Computed values

Stillinger-Weber (force field) run on monoclinic ordered CdTe₀.₂₅Se₀.₂₅S₀.₅ in Cm finished: volume of the unit cell = 442.5 Å³, number of atoms in the cell = 16
rev-vdW-DF2 run on monoclinic FGeH₃ in P2₁/c finished: volume of the unit cell = 259.8 Å³, number of atoms in the cell = 20
DFT-PBE run on rhombohedral LuTe₂Tl in R-3m finished: volume of the unit cell (hexagonal axes, Z = 3) = 410.6 Å³, volume per atom = 34.22 Å³
r2SCAN+rVV10 run on orthorhombic Ag₂Cl₅IRe in Imma finished: volume of the unit cell = 974.9 Å³, number of formula units Z = 4, volume per atom = 27.08 Å³
DFT-PBEsol run on scheelite-type HfO₄Si in I4₁/a finished: volume of the unit cell (Z = 4) = 231.9 Å³
DFT-PBEsol run on B20 MnSi finished: volume of the unit cell (Z = 4) = 89.41 Å³
rev-vdW-DF2 run on ScGe2SbTe5 in P3m1 finished: volume of the unit cell (9 atoms) = 262.4 Å³
DFT-PBE run on tetragonal Cl₆MnNa₂ in P4₂/mnm finished: volume of the unit cell (Z = 2) = 463.0 Å³
DFT-PBE run on orthorhombic BaNa₂Si₄ in Ima2 finished: volume of the unit cell = 1475 Å³, number of formula units Z = 8, volume per atom = 26.34 Å³
PBE+U run on triclinic FeNbO₄ in P-1 finished: volume of the unit cell (12 atoms) = 159.5 Å³
DFT-r2SCAN run on monoclinic CaLaN₄ in C2 finished: volume of the unit cell (Z = 2) = 167.3 Å³
DFT-PBEsol run on orthorhombic BrCl₃F₄KRb₃ in Amm2 finished: volume of the unit cell = 581.4 Å³, number of atoms in the cell = 24, volume per atom = 24.23 Å³
DFT-r2SCAN run on tetragonal Au₅PrZn in P4₂/mmc finished: volume of the unit cell (14 atoms) = 271.5 Å³, volume per atom = 19.39 Å³
DFT-r2SCAN run on Hf31RuO64 in P1 finished: volume of the unit cell (Z = 1) = 1068 Å³
DFT-r2SCAN run on orthorhombic CsCuSe₂ in Pmmm finished: volume of the unit cell = 127.1 Å³, number of formula units Z = 1
PET-OMAD-S (machine-learned potential) run on tetragonal CaPt₂TiY in I-4m2 finished: volume of the unit cell (Z = 2) = 224.4 Å³, volume per atom = 22.44 Å³
DFT-HSE06 run on tetragonal AlBa₃O₆Sc in I4mm finished: volume of the unit cell (22 atoms) = 346.6 Å³, volume per atom = 15.75 Å³
DFT-PBE run on monoclinic F₇HfPb in Pm finished: volume of the unit cell (18 atoms) = 310.5 Å³
DFT-r2SCAN run on cubic Au₄CaSn₁₂ in Im-3 finished: volume of the unit cell (34 atoms) = 891.1 Å³
DFT-r2SCAN run on orthorhombic Al₂Ga₂Li in Cmmm finished: volume of the unit cell = 320.0 Å³, number of atoms in the cell = 20
DFT-r2SCAN run on trigonal Be₃Cu₂Os in P-3m1 finished: volume of the unit cell = 60.36 Å³, number of atoms in the cell = 6
DFT-r2SCAN run on monoclinic GaOSc in Pc finished: volume of the unit cell = 1014 Å³, number of atoms in the cell = 72, volume per atom = 14.08 Å³
DFT-PBEsol run on orthorhombic ordered YPdCd₀.₅Hg₀.₅Ge₂ in C222 finished: volume of the unit cell = 382.0 Å³, number of atoms in the cell = 20
DFT-PBE run on rutile O₂Ti in P4₂/mnm finished: volume of the unit cell (6 atoms) = 64.15 Å³